r2SCAN gives Zr4AuC2P (P-6m2) a longitudinal elastic wave velocity (vl) of 5.88 km/s, a shear sound velocity of 3.15 km/s, an average sound velocity of 3.52 km/s and a θD of 413 K.
r2SCAN predicts that Y2Ir4GaSn3 (P-4m2) (remark: metallic, and in good metals electrons carry most of the heat) has a longitudinal elastic wave velocity (vl) of 3.87 km/s and a κ_min of 0.47 W/(m K).